First-principles data

According to HSE06, paramontroseite VO2 in Pnma (-2.4% biaxial strain in the (010) plane) has a magnetization M of 0.3 μB/atom.